Within PBE+U, KCrW₂O₈ (space group C2/m, no. 12) (remark: another spin order may be lower) is found to have a total magnetic moment of 3.0 μB per formula unit.